When TlSeS [P2_1/c, No. 14] is calculated with PET-MAD-S 1.6 (machine-learned potential), the Hill-averaged shear modulus G_H is 8.73 GPa, the aggregate Young's modulus Y (VRH) is 23.51 GPa, the VRH Poisson's ratio is 0.347, the aggregate compressional wave velocity V_P is 2.502 km/s, the transverse wave speed c_T in a polycrystalline solid is 1.211 km/s and the Debye temperature Θ_D from the average sound velocity is 131.4 K.

We ran PBEsol+SOC on WAg2Ni [P4/mmm, No. 123] and found that its density of electronic states g(E) within roughly 0.2 eV on either side of the Fermi level is 1.174 states/eV per atom.

When SrY3(BO3)4 [R32, No. 155] is calculated with r2SCAN, the calculated full band gap of the gapped spin channel is 5.67 eV.

When Zr2NbVO8F2 [Cm, No. 8] is calculated with r2SCAN, the formation energy per atom is -3.27 eV/atom.

We ran r²SCAN+rVV10 on C12H16Cl3Cu3N4 [P-1, No. 2] and found that its nitrogen 2p occupation number per atom is 3.2, its centre of gravity of the occupied N 2p states with respect to the top of the valence band is -5.96 eV, its hydrogen 1s occupation number per atom is 0.6, its centre of gravity of the occupied H 1s states with respect to the top of the valence band is -6.32 eV, its copper 3d occupation number per atom is 9.7 and its centre of gravity of the occupied Cu 3d states with respect to the top of the valence band is -1.11 eV.

We ran r²SCAN+rVV10 on LiBa2GaS4 [P2_1/m, No. 11] and found that its Li root mean square displacement (1D RMSD) at 298 K is 0.133 Å, its Ba root mean square displacement (1D RMSD) at 298 K is 0.114 Å, its Ga root mean square displacement (1D RMSD) at 298 K is 0.095 Å and its S root mean square displacement (1D RMSD) at 298 K is 0.119 Å.

When a N-on-F antisite (N_{F}) in Ba3NF3 [P2_1/m, No. 11] (2e site (0.01, 0.25, 0.11)) is calculated with r²SCAN with HSE06 band edges (remark: further charges may be stable), the trap depth E_c − E_t (-/2-) is 1.28 eV.

We ran r²SCAN+rVV10 with HSE06 band edges on Ti (0001)/GaF3 (10-11) (remark: this method failed a lab check: a barrier's change between two metals on one substrate) and found that its n-type SBH is 0.202 eV and its p-type SBH is 7.56 eV.